First-principles data

HSE06 predicts that rutile SnO₂ in P4₂/mnm has a unit cell volume (Z = 2) of 72.33 Å³ and a volume per atom of 12.05 Å³. SevenNet-0+D3(BJ) (machine-learned potential) gives ZrHf₃O₈ in P4̄2m a unit cell volume of 133.6 Å³ and a number of formula units Z of 1. r²SCAN+rVV10 predicts that RhLiCs₂F₆ in P3̄m1 has a unit cell volume of 165.9 Å³ and a number of atoms in the cell of 10. r2SCAN predicts that Y₂SrSe₄ in Pnma has a unit cell volume of 781.8 Å³ and a number of atoms in the cell of 28. r2SCAN predicts that Ga₂Rh₂Y in I4/mmm has a unit cell volume (10 atoms) of 176.3 Å³. PBEsol predicts that ZrScSi₂As₂ in P4mm has a unit cell volume of 106.2 Å³ and a number of formula units Z of 1. r²SCAN+rVV10 predicts that W₅TiNaSi₁₂N₂₄ in Pm has a unit cell volume (43 atoms) of 481.2 Å³. PBEsol gives PdYGe₂ in Cmcm a unit cell volume of 303.0 Å³ and a number of formula units Z of 4.